Simulation summary

With r²SCAN, we obtain for As2Cd2Ra (P-3m1) a unit-cell volume (Z = 1) of 144.3 Å³.

Calculations on Al2AsIr2O6SbSr4 (Pc) with r²SCAN yield a unit-cell volume of 524.5 Å³ and a number of formula units Z of 2.

With r²SCAN, we obtain for AlGaN4Sc2 (P4/mmm) a unit-cell volume of 82.60 Å³, a number of formula units Z of 1 and a volume per atom of 10.33 Å³.

With rev-vdW-DF2, we obtain for half-Heusler HfOsTe a unit-cell volume (12 atoms) of 251.2 Å³.

With r²SCAN, we obtain for Co3Mn2NiSb4Ta2 (C2) a unit-cell volume (24 atoms) of 413.5 Å³.

With GGA-PBE, we obtain for O3-type CoNaO2 a unit-cell volume (hexagonal axes, Z = 3) of 115.8 Å³.

Calculations on IrNb (Pmma) with PET-OMat-S (machine-learned potential) yield a unit-cell volume (Z = 2) of 65.32 Å³.

With GGA-PBEsol, we obtain for Mg2GeSe4 (Fd-3m) a unit-cell volume (Z = 8) of 1279 Å³.